Computed values

We ran DFT-r2SCAN on tetragonal Pd2LuEu (space group P4/mmm, tetragonal) and found that its bare intraband plasma frequency ħω_p is 4.78 eV, its lowest principal unscreened plasma frequency is 4.51 eV, its energy of the lowest plasmon mode is 10.70 eV, its plasmonic quality factor −ε1/ε2 at 633 nm is 0.53, its solar absorptivity of the opaque material is 39 % and its daylight transmission at 10 nm thickness is 37 %. When cubic InCuPdRh (space group F-43m, cubic) is calculated with DFT-r2SCAN, the bare intraband plasma frequency ħω_p is 5.19 eV, the plasmonic quality factor −ε1/ε2 at 633 nm is 0.18, the solar absorptivity of the opaque material is 41 %, the daylight transmission at 10 nm thickness is 26 % and the interband ε2 averaged over 800–2500 nm is 26. When orthorhombic NiDyGe2 (space group Immm, orthorhombic) is calculated with DFT-r2SCAN, the bare intraband plasma frequency ħω_p is 3.98 eV, the lowest principal unscreened plasma frequency is 2.89 eV, the energy of the lowest plasmon mode is 16.60 eV, the solar absorptivity of the opaque material is 46 %, the daylight transmission at 10 nm thickness is 24 % and the width of the photon-energy range with hyperbolic dispersion is 0.00 eV. We ran DFT-r2SCAN on Ba2RhIrIn4 (space group Amm2) and found that its bare intraband plasma frequency ħω_p is 3.67 eV, its lowest principal unscreened plasma frequency is 2.73 eV, its energy of the lowest plasmon mode is 10.81 eV, its plasmonic quality factor −ε1/ε2 at 633 nm is 0.24, its solar absorptivity of the opaque material is 43 % and its daylight transmission at 10 nm thickness is 35 %. When orthorhombic NiW2B2 (space group Immm, orthorhombic) is calculated with DFT-r2SCAN, the bare intraband plasma frequency ħω_p is 3.51 eV, the lowest principal unscreened plasma frequency is 3.41 eV, the solar absorptivity of the opaque material is 43 %, the daylight transmission at 10 nm thickness is 19 %, the width of the photon-energy range with hyperbolic dispersion is 0.00 eV and the interband ε2 averaged over 800–2500 nm is 42. When tetragonal GaVTi2 (space group P4/mmm, tetragonal) is calculated with DFT-r2SCAN, the bare intraband plasma frequency ħω_p is 2.77 eV, the lowest principal unscreened plasma frequency is 2.50 eV, the energy of the lowest plasmon mode is 17.20 eV, the solar absorptivity of the opaque material is 46 %, the daylight transmission at 10 nm thickness is 19 % and the width of the photon-energy range with hyperbolic dispersion is 0.00 eV. When monoclinic GaRhZr2 (space group P21/m, monoclinic) is calculated with DFT-r2SCAN, the bare intraband plasma frequency ħω_p is 2.94 eV, the lowest principal unscreened plasma frequency is 2.43 eV, the energy of the lowest plasmon mode is 15.29 eV, the plasmonic quality factor −ε1/ε2 at 633 nm is 0.04, the solar absorptivity of the opaque material is 44 % and the daylight transmission at 10 nm thickness is 27 %. When Sc6Ag5Zn (space group Cmmm) is calculated with DFT-r2SCAN, the bare intraband plasma frequency ħω_p is 4.25 eV, the lowest principal unscreened plasma frequency is 4.13 eV, the energy of the lowest plasmon mode is 11.38 eV, the plasmonic quality factor −ε1/ε2 at 633 nm is 0.26, the solar absorptivity of the opaque material is 43 % and the daylight transmission at 10 nm thickness is 49 %.